Simulation summary

Rb$_3$AmV$_2$O$_8$ (space group P$\bar{3}$m1, no. 164)
functional: r2SCAN shifted to the HSE06 gap
refractive index n (λ → ∞): 1.82
ε$_{inf}$: 3.31
n at 589 nm: 1.86
birefringence Δn at long wavelengths: 0.005
birefringence value (Δn) at λ = 589 nm: 0.011
V-number: 22